Computed values

* CdYSn2 (space group P4/mmm): r²SCAN unit-cell volume (Z = 1) 99.12 Å³
* Pt4AgTiCu4 intermetallic (space group No. 47): CHGNet 0.3.0 (machine-learned potential) conventional cell volume 144.5 Å³, number of atoms in the cell 10
* Ca1 H1 Na1 O4 Si1 (space group No. 4): r²SCAN cell volume V (Z = 2) 185.4 Å³, volume per atom 11.59 Å³
* Al4AsBi3 (space group P-4m2): GGA-PBEsol conventional cell volume 235.9 Å³, number of formula units Z 1